Computed values

the RPA on formation and cohesion (on r2SCAN's orbitals) run on ordered Sr0.75Ca0.25O in Pm-3m, #221 finished: cohesive energy E_coh from ACFDT-RPA = 5.05 eV/atom, RPA formation energy = -3.06 eV/atom
the RPA on formation and cohesion (on r2SCAN's orbitals) run on Sc3S4 in C2/m finished: cohesive energy E_coh from ACFDT-RPA = 5.38 eV/atom, RPA formation energy = -2.13 eV/atom
the RPA on formation and cohesion (on r2SCAN's orbitals) run on ordered CdTe0.2Se0.8 in I-4m2, #119 finished: cohesive energy E_coh from ACFDT-RPA = 2.36 eV/atom, RPA formation energy = -0.68 eV/atom
the RPA on formation and cohesion (on r2SCAN's orbitals) run on B6O in R-3m, #166 finished: cohesive energy E_coh from ACFDT-RPA = 5.90 eV/atom, RPA formation energy = -0.75 eV/atom